Task: estimate the DFT-r2SCAN result for hexagonal SrGaSn (P6<sub>3</sub>/mmc).
Answer: free-carrier plasma frequency 1.9 eV, rms Fermi velocity 0.50 ×10⁶ m/s, total DOS at the Fermi level (both spins) 0.16 per eV per atom, λ 0.25, λ<sub>tr</sub> 0.23 and phonon energy ħω where cumulative λ<sub>tr</sub>(ω) reaches λ<sub>tr</sub>/2 9.1 meV